1. MoF6 (P-31m): HSE06+BSE Eb (lowest direct exciton) 3.848 eV, lowest bright exciton energy 2.682 eV
2. ScAl2B2N5 (Imm2): HSE06+BSE Eb (lowest direct exciton) 0.489 eV, index of refraction at 589 nm (excitons included) 2.372
3. AgSnGaF6 (P312), at 10 GPa: HSE06+BSE Eb (lowest direct exciton) 1.125 eV, lowest bright exciton energy 3.182 eV, index of refraction at 589 nm (excitons included) 1.949
4. Cs2KHTe2O8 (C2/m): G0W0+BSE Eb (lowest direct exciton) 2.463 eV, lowest bright exciton energy 5.036 eV, index of refraction at 589 nm (excitons included) 1.606
5. ceria (CeO2), +1.5% shear strain between [001] and [110]: HSE06+BSE (remark: doubtful) Eb (lowest direct exciton) 0.422 eV, lowest bright exciton energy 3.230 eV, index of refraction at 589 nm (excitons included) 2.729; vs lab value: unstrained CeO2 (cubic, Fm-3m): refractive index = 2.2 (at 5000 nm)
6. K4IClBr2 (I-4), +2.25% biaxial strain in the (001) plane: G0W0+BSE Eb (lowest direct exciton) 1.286 eV, lowest bright exciton energy 5.539 eV, index of refraction at 589 nm (excitons included) 1.533
7. CsClF6 (R-3): G0W0+BSE Eb (lowest direct exciton) 3.001 eV, lowest bright exciton energy 5.006 eV, index of refraction at 589 nm (excitons included) 1.587
8. ZnTiO3 (zinc metatitanate) (P-1), +2% biaxial strain in the (001) plane: HSE06+BSE Eb (lowest direct exciton) 1.248 eV, lowest bright exciton energy 4.106 eV, index of refraction at 589 nm (excitons included) 2.058
9. double perovskite strontium aluminum niobate, -1% biaxial strain in the (110) plane: HSE06+BSE Eb (lowest direct exciton) 0.689 eV, index of refraction at 589 nm (excitons included) 2.196
10. h-boron nitride, +3.6% shear strain between [11-20] and [0001]: G0W0+BSE Eb (lowest direct exciton) 0.729 eV, lowest bright exciton energy 5.710 eV, index of refraction at 589 nm (excitons included) 2.103; vs lab value: unstrained BN (hBN, P63/mmc): exciton binding energy = 149 meV (single crystal, optical absorption and cathodoluminescence); unstrained BN (hexagonal (graphite-like), P63/mmc): refractive index = 1.8 (300 K, infrared)
11. C6H14N4O4S2 (P-1), at 2 GPa: G0W0+BSE Eb (lowest direct exciton) 1.712 eV, lowest bright exciton energy 4.604 eV, index of refraction at 589 nm (excitons included) 1.714
12. SiBr4 (silicon tetrabromide) (I-42m): HSE06+BSE Eb (lowest direct exciton) 2.330 eV, lowest bright exciton energy 4.182 eV, index of refraction at 589 nm (excitons included) 1.805